DFT results

- Mo4AuGeC2 (P-6m2), -2.4% uniaxial strain along [11-20]: HISS cell volume per atom 13.1 Å³ per atom